crystal	space group	theory	Re(ε) at 633 nm	imaginary relative permittivity (2nk) at 633 nm
HfIr6Ga5	Immm	DFT-r2SCAN	4.8	16
BaNiGe3	Cmcm	DFT-r2SCAN	-1.6	17
Fr2VI6	R-3m	r2SCAN+U+rVV10	3.7	0.65
Tb2Ti3Si4	P41212	DFT-r2SCAN	5.0	17
YGaGe	P3m1	DFT-r2SCAN	5.3	18
Ba2Ag3In	Cm	DFT-r2SCAN	-6.8	15
MoIrPt	Imm2	DFT-r2SCAN	2.5	47
Ta4Nb4Ru	I4/mmm	DFT-r2SCAN	0.39	26
Ca4LaIn5	P4/mmm	DFT-r2SCAN	-9.0	16
CaZnAl3	I4mm	DFT-r2SCAN	6.9	29
LaScAgIn	F-43m	DFT-r2SCAN	0.73	11
ScPd4	Imma	DFT-r2SCAN	-0.53	27